Calculated properties

Formula & Space group & Theory & Energy gap E$_g$ of the r²SCAN calculation used as input to G₀W₀ [eV] \\
\hline
tetragonal Li1 N2 O6 Rb1 & No. 115 & derived from DFT (r2SCAN) & 3.94 \\
RbTlI$_2$Br$_2$ & Pnma & derived from DFT (r2SCAN) & 1.95 \\